Calculated properties

Crystal & Symmetry & Method & Result \\
\hline
Na2ClF & P4/mmm & DFT (PBEsol) & unit cell volume 71.83 Å³; number of atoms in the cell 4 \\
In$_{2}$HfGeTe$_{6}$ & P3 & DFT (r2SCAN) & volume of the unit cell (Z = 6) 2044 Å³; volume per atom 34.07 Å³ \\
SbI$_{3}$Cl$_{5}$F$_{3}$ & P1 & PBE+D3(BJ) & volume of the unit cell (12 atoms) 359.4 Å³ \\
Cs4FeCr2F12 & C2/m & r2SCAN+U & cell volume V 631.6 Å³; number of formula units Z 2; volume per atom 16.62 Å³ \\